First-principles data

formula; symmetry; method; electron–phonon coupling constant times mean square phonon energy in r2SCAN [meV²]; electron-phonon-coupling-weighted log-average phonon energy [meV]
Hf₂Si (dihafnium silicide); I4/mcm; r²SCAN; 105; 16.7